With PBEsol, we obtain for TiCo2CuAl2 (space group No. 38) a cell volume V of 146.6 Å³ and a number of atoms in the cell of 12.
With Stillinger-Weber (force field), we obtain for Zn3S2Te (space group No. 44) a cell volume V (Z = 2) of 273.8 Å³.
Calculations on LaHfPd6 (space group P4/mmm) with r2SCAN yield a cell volume V of 137.0 Å³, a number of atoms in the cell of 8 and a volume per atom of 17.13 Å³.
With LDA, we obtain for HgLaScCd (space group F-43m) a cell volume V of 389.2 Å³ and a number of formula units Z of 4.
With EAM (force field), we obtain for Fe2Co5Ni (space group No. 123) a cell volume V (Z = 1) of 89.72 Å³.
Calculations on Sc4SbBi3 (space group P2/c) with r²SCAN+SOC yield a cell volume V (16 atoms) of 425.6 Å³.
Calculations on TiGeO4 (space group Cmmm) with PBEsol yield a cell volume V of 119.1 Å³, a number of atoms in the cell of 12 and a volume per atom of 9.927 Å³.
With PBEsol, we obtain for InGa3Al4As8 (space group C2) a cell volume V of 750.6 Å³ and a number of formula units Z of 2.